Calculated properties

orthorhombic La2TiO5, Ti_{i} center
functional: r²SCAN with HSE06 band edges
remark: further charges may be stable
emission FWHM at 300 K for hole capture in charge state +3: 0.69 eV

Sc6SeO12 (R-3)
functional: r²SCAN+SOC
VB spin splitting: 0.00 meV
valence-band spin-splitting coefficient α: 0.00 eV Å
conduction band spin-splitting energy: 0.00 meV
spin-splitting strength α in the conduction band: 0.00 eV Å

Mg2FeF6 (P42/mnm), absolute temperature 300 K
functional: r²SCAN+U
frequency at 50% cumulative lattice thermal conductivity: 100 1/cm
frequency at 90% cumulative lattice thermal conductivity: 247 1/cm

Cr(110) in contact with tungsten carbide-type TaN(10−10)
functional: r²SCAN+rVV10
work of separation W_sep: 3.38 J m-2
effective work of adhesion min(W_sep, 2γ_metal): 3.38 J m-2
θc: 85.5 °
separation between the metal and substrate slabs: 1.78 Å